Computed values

tetragonal AgCuInGaSe4 (I-4) was studied in r²SCAN+rVV10, where its mean Bader charge (Ag) equals 0.31 e, its mean Bader charge (Cu) equals 0.43 e, its mean Bader charge (In) equals 1.13 e, its mean Bader charge (Ga) equals 1.07 e and its mean Bader charge (Se) equals -0.73 e.
A (20-23)-oriented surface of trigonal WRe3C2 (P3m1) was studied in r2SCAN, where its surface energy equals 3.77 J/m².
trigonal AlGeTe3 (P-31m) was studied in Boltzmann equation in r²SCAN+rVV10, where its share of the lattice thermal conductivity that is tunnelling between modes at 300 K by the Boltzmann equation in r2SCAN equals 3.87 %, its ratio of the best direction's lattice thermal conductivity to the worst's at 300 K by the Boltzmann equation in r2SCAN equals 4.81, its lattice thermal conductivity in its worst direction at 300 K by the Boltzmann equation in r2SCAN equals 1.05 W/(m K), its mean width of the phonons, as a share of their frequency, at 300 K by the Boltzmann equation in r2SCAN equals 2.39 % and its mean lattice thermal conductivity at 300 K by the Boltzmann equation in r2SCAN equals 3.70 W/(m K).
Within r2SCAN, MnIr5Ga4 (P4/mmm) is found to have a calculated band gap with spin-orbit coupling of 0.00 eV.
orthorhombic Zr3AgN (Cmcm) was studied in r2SCAN, where its field gradient Vzz (Ag) equals 9.95 ×10²¹ V/m², its field gradient's asymmetry (Ag) equals 0.45, its field gradient Vzz (N) equals 0.51 ×10²¹ V/m², its field gradient's asymmetry (N) equals 0.02, its quadrupole coupling size (N) equals 0.253 MHz and its highest NQR line (N) equals 0.190 MHz.
Within r2SCAN, tetragonal Cu2PtGa (P4/mmm) is found to have an interband ε2 (0.5 eV) of 32, an interband ε2 (0.75 eV) of 43, an interband ε2 (1 eV) of 32, an interband ε2 (1.25 eV) of 20, an interband ε2 (1.5 eV) of 15 and an interband ε2 (2 eV) of 13.
Within HSE06, O on Se's site next to interstitial H in 2H-WSe2 (P63/mmc) is found to have a binding energy (positive if they attract) (Fermi level at the valence band's top) of 0.24 eV, a binding energy (positive if they attract) (Fermi level at mid-gap) of 0.24 eV, a binding energy (positive if they attract) (Fermi level at the conduction band's bottom) of 0.13 eV and a binding energy (positive if they attract) (between neutral defects) of 0.10 eV.
Within r²SCAN+rVV10, K2MnU2Se6 (C2/m) is found to have a calculated band gap with spin-orbit coupling of 0.00 eV.
Hole transport in orthorhombic Sr(OH)2·H2O (Pmc21) was studied in r²SCAN with spin–orbit coupling, where its highest power factor over relaxation time (300 K) equals 9.1 ×10¹⁰ W/(m K² s), its highest power factor over relaxation time (600 K) equals 19 ×10¹⁰ W/(m K² s) and its highest power factor over relaxation time (900 K) equals 22 ×10¹⁰ W/(m K² s).
trigonal TaMo3Fe8 (P3m1) was studied in r2SCAN, where its elastic constant (C11) equals 363 GPa, its elastic constant (C12) equals 130 GPa, its elastic constant (C13) equals 121 GPa, its elastic constant (C33) equals 369 GPa, its elastic constant (C44) equals 101 GPa and its elastic constant (C14) equals 2.3 GPa.
tetragonal HfNiAl5 (P4/mmm) was studied in r2SCAN, where its states at Fermi level with spin-orbit coupling equals 0.33 per eV per atom and its cohesive energy with spin-orbit coupling equals 4.53 eV/atom.
Within r2SCAN, tetragonal Sr2CaMg (P4mm) is found to have a volume of 43.6 Å³ per atom.